Simulation summary

When TaMoO$_{4}$ (space group I4$_{1}$md, tetragonal) is calculated with r²SCAN+U, the unit cell volume (24 atoms) is 288.5 Å³. We ran DFT-PBEsol on Pd3Ni3Ag2AuGa6 (space group R3) and found that its unit-cell volume (hexagonal axes) is 687.2 Å³, its number of formula units Z is 3 and its volume per atom is 15.27 Å³.